revPBE+D3 run on alpha-V2C finished: cell volume V = 124.8 Å³, number of atoms in the cell = 12
r2SCAN run on PbSe2 (space group Fd-3m) finished: cell volume V (Z = 16) = 1430 Å³
PBE run on Cr3Fe2S6 (space group P31m) finished: cell volume V (11 atoms) = 185.9 Å³
r2SCAN run on Rh7Ce3Sb4 (space group C2/m) finished: cell volume V = 549.9 Å³, number of atoms in the cell = 28
r2SCAN run on Al12Mo2Nb (space group Cm) finished: cell volume V = 481.4 Å³, number of atoms in the cell = 30
r2SCAN+rVV10 run on PuKCsBr6 (space group P-31c) finished: cell volume V = 763.0 Å³, number of atoms in the cell = 18
Stillinger-Weber (force field) run on ZnCdSSe (space group Pmm2) finished: cell volume V = 95.00 Å³, number of formula units Z = 1
PBE+U run on Gd4B2C3 (space group Pbam) finished: cell volume V (18 atoms) = 328.0 Å³, volume per atom = 18.22 Å³
r2SCAN run on NiAgIn4 (space group P4/mmm) finished: cell volume V (6 atoms) = 129.7 Å³
SevenNet-l3i5 (machine-learned potential) run on InCdSbSe (space group R3m) finished: cell volume V (hexagonal axes, 12 atoms) = 403.6 Å³
r2SCAN run on Cs2Cm2O5 (space group Fmmm) finished: cell volume V = 1759 Å³, number of atoms in the cell = 72, volume per atom = 24.43 Å³
r2SCAN+rVV10 run on ScY3K4Te8 (space group R-3m) finished: cell volume V (hexagonal axes) = 1644 Å³, number of atoms in the cell = 48
PET-OMAD-S (machine-learned potential) run on TiZrBa2O6 (space group Amm2) finished: cell volume V (20 atoms) = 276.7 Å³
PET-OMat-S (machine-learned potential) run on NiSi2P3 (space group Imm2) finished: cell volume V (Z = 2) = 209.1 Å³
r2SCAN run on BaSiB2O6 (space group Cc) finished: cell volume V (40 atoms) = 421.6 Å³
HSE06 run on Cu3Au-type InNi3 finished: cell volume V = 51.69 Å³, number of atoms in the cell = 4
r2SCAN run on Fr5HBr4 (space group I4/m) finished: cell volume V = 981.9 Å³, number of formula units Z = 2
r2SCAN run on BeNi6Li3B2 (space group R-3m) finished: cell volume V (hexagonal axes, 36 atoms) = 389.2 Å³
PBEsol run on NbTa2B6 (space group P6/mmm) finished: cell volume V (Z = 1) = 81.45 Å³
PBEsol run on InGa2BSb4 (space group Pm) finished: cell volume V = 216.3 Å³, number of formula units Z = 1
r2SCAN+U run on HfCrSbO6 (space group P21/c) finished: cell volume V = 401.8 Å³, number of atoms in the cell = 36, volume per atom = 11.16 Å³
LDA run on InAl3As2Sb2 (space group R3m) finished: cell volume V (hexagonal axes) = 638.9 Å³, number of formula units Z = 3
r2SCAN+rVV10 run on Sb2SiS5 (space group C2) finished: cell volume V = 455.2 Å³, number of atoms in the cell = 16
r2SCAN run on Mn2SrAsN2 (space group P-1) finished: cell volume V = 227.2 Å³, number of formula units Z = 2
RPBE run on In5RhCe (space group P4/mmm) finished: cell volume V = 174.0 Å³, number of formula units Z = 1
PBEsol run on GaFe4S8 (space group F-43m) finished: cell volume V (52 atoms) = 791.4 Å³
PET-OMat-S (machine-learned potential) run on PbZnRh4Sc2 (space group R-3m) finished: cell volume V (hexagonal axes) = 392.4 Å³, number of atoms in the cell = 24
PBEsol run on GaAl3Y4O12 (space group P-1) finished: cell volume V = 206.7 Å³, number of formula units Z = 1, volume per atom = 10.34 Å³
PBE+U run on MnMg3Rb4F12 (space group R-3m) finished: cell volume V (hexagonal axes, Z = 3) = 941.4 Å³
r2SCAN0 run on cubic ZrMgF6 finished: cell volume V = 499.5 Å³, number of atoms in the cell = 32
MACE-MPA-0 (machine-learned potential) run on perovskite SnBaO3 finished: cell volume V = 73.24 Å³, number of atoms in the cell = 5
PBE run on WGeSi (space group I4mm) finished: cell volume V (Z = 2) = 87.35 Å³